Calculated properties

When rhombohedral MgSiN2 in #160 is calculated with vdW-DF-C09, the conventional cell volume (hexagonal axes) is 132.4 Å³ and the number of atoms in the cell is 12. When tetragonal TiSi in #123 is calculated with OFR2, the conventional cell volume (Z = 1) is 28.34 Å³. When tetragonal HfCo4Ge2 in #136 is calculated with PBE, the conventional cell volume (Z = 2) is 185.1 Å³. We ran r2SCAN on TiFe7 in Im-3m and found that its conventional cell volume is 192.2 Å³, its number of formula units Z is 2 and its volume per atom is 12.01 Å³. When cubic IrRhZnGa in #216 is calculated with optB86b-vdW, the conventional cell volume is 218.2 Å³, the number of atoms in the cell is 16 and the volume per atom is 13.63 Å³. We ran r2SCAN on orthorhombic Nb3V2CN4 in #38 and found that its conventional cell volume is 201.9 Å³ and its number of formula units Z is 2. When monoclinic Ba3MgZn2Cu6 in #12 is calculated with PET-OMAD-S (machine-learned potential), the conventional cell volume is 538.5 Å³, the number of atoms in the cell is 24 and the volume per atom is 22.44 Å³. When orthorhombic BaY2NiO5 in #71 is calculated with r2SCAN+U, the conventional cell volume is 246.6 Å³ and the number of formula units Z is 2. We ran PBEsol on trigonal SnO2 in #154 and found that its conventional cell volume (Z = 3) is 148.0 Å³. We ran r2SCAN+rVV10 on YC in Pna21 and found that its conventional cell volume is 404.9 Å³ and its number of formula units Z is 12. We ran r2SCAN on L12 Pt3In and found that its conventional cell volume (4 atoms) is 64.68 Å³. We ran r2SCAN+U on monoclinic BiCrO3 in #15 and found that its conventional cell volume (40 atoms) is 476.4 Å³. When monoclinic HfPtS4 in #12 is calculated with LDA, the conventional cell volume is 232.4 Å³ and the number of formula units Z is 2. When KCuMoO4(OH) in Pnma is calculated with r2SCAN, the conventional cell volume (36 atoms) is 482.0 Å³. When trigonal TaSi4C5 in #156 is calculated with MACE-MPA-0 (machine-learned potential), the conventional cell volume is 113.3 Å³ and the number of atoms in the cell is 10. We ran SevenNet-l3i5+D3(BJ) (machine-learned potential) on InRhO3 perovskite and found that its conventional cell volume (Z = 4) is 227.0 Å³.